crystal	space group	method	result	expt.
Ca3AlN3	P63/m	r²SCAN shifted to the HSE06 gap	refractive index at 589 nm (across c) 2.70; refractive index at 589 nm (along c) 2.36	-
C16H17ClO4	P-1	r²SCAN+rVV10 shifted to the HSE06 gap	refractive index at 589 nm (at 27° from a) 1.57; refractive index at 589 nm (at 45° from c) 1.79; refractive index at 589 nm (nearly perpendicular to the ac plane) 1.90	-
Ruddlesden-Popper Ba2ZrO4	-	r²SCAN shifted to the HSE06 gap	refractive index at 589 nm (across c) 2.00; refractive index at 589 nm (along c) 2.05	-
NH4SCN	P2_1/c	r²SCAN+rVV10 shifted to the HSE06 gap	refractive index at 589 nm (at 24° from a) 1.59; refractive index at 589 nm (at 17° from c) 1.89; refractive index at 589 nm (along b) 1.90	refractive index = 1.692 (at 589 nm, greatest principal value, 298 K)
C19H10O3	P-1	r²SCAN+rVV10 shifted to the HSE06 gap	refractive index at 589 nm (at 3° from a) 1.59; refractive index at 589 nm (at 44° from b) 2.32; refractive index at 589 nm (at 27° from c) 2.44	-
potassium aluminum carbonate hydroxide	Cmcm	r²SCAN shifted to the HSE06 gap	refractive index at 589 nm (along a) 1.49; refractive index at 589 nm (along b) 1.61; refractive index at 589 nm (along c) 1.58	refractive index = 1.544 (at 589 nm, greatest principal value)
C10H22N2O4Zn	C2/c	r²SCAN+rVV10 shifted to the HSE06 gap	refractive index at 589 nm (along b) 1.57; refractive index at 589 nm (at 39° from a) 1.58; refractive index at 589 nm (at 32° from c) 1.63	-
ordered Hf0.5Ti0.5RhSb	Pm	r²SCAN shifted to the HSE06 gap	refractive index at 589 nm (nearly perpendicular to the ab plane) 5.03; refractive index at 589 nm (at 7° from a) 5.08; refractive index at 589 nm (along b) 5.09	-
Er(SO4)(OH)	P2_1/c	r²SCAN shifted to the HSE06 gap	refractive index at 589 nm (along b) 1.71; refractive index at 589 nm (at 59° from a) 1.71; refractive index at 589 nm (at 17° from c) 1.72	-
CaCd2As2	P-3m1	r²SCAN shifted to the HSE06 gap	refractive index at 589 nm (across c) 3.78; refractive index at 589 nm (along c) 3.82	-
La2PdO4	P4/ncc	r²SCAN shifted to the HSE06 gap	refractive index at 589 nm (across c) 2.24; refractive index at 589 nm (along c) 2.18	-
PuVO5	C2/c	r²SCAN shifted to the HSE06 gap	refractive index at 589 nm (along b) 2.22; refractive index at 589 nm (perpendicular to the bc plane) 2.32; refractive index at 589 nm (along c) 2.71	-
Cu2HgO4	I41/amd	r²SCAN shifted to the HSE06 gap	refractive index at 589 nm (across c) 3.10; refractive index at 589 nm (along c) 2.35	-
Mg2GaSbO6	R3	r²SCAN shifted to the HSE06 gap	refractive index at 589 nm (across c) 1.89; refractive index at 589 nm (along c) 1.88	-
Rb2PuF6	P-3m1	r²SCAN shifted to the HSE06 gap	refractive index at 589 nm (across c) 1.52; refractive index at 589 nm (along c) 1.48	-
Cs2SrH4	I4/mmm	r²SCAN+rVV10 shifted to the HSE06 gap	refractive index at 589 nm (across c) 1.75; refractive index at 589 nm (along c) 1.76	-